At the GAM level, Sr2GaTe4 [P21/m] (remark: doubtful: it includes the strain energy of another functional's geometry) shows an E_f of -0.78 eV per atom.